First-principles data

formula, symmetry, method, shear modulus [GPa], Young's modulus [GPa]
Zr-Sn compound ZrSn₂, "Fddd, no. 70", DFT (r2SCAN), 61, 150